First-principles data

r2SCAN predicts that cubic Th3P4 (thorium(IV) phosphide) (I-43d) has a Frohlich binding (hole) of 16 meV and a Frohlich binding (electron) of 10 meV.
r2SCAN predicts that hexagonal Zn2Mo3O8 (P6_3mc) has a Frohlich binding (hole) of 351 meV.